Formula  Symmetry  Theory  Weiss temperature θW [K]
ordered Hf0.5Ti0.5MnIrAl  P-4m2  r2SCAN meta-GGA  -760
AgAl2O(BO3)2  C2  r2SCAN meta-GGA  10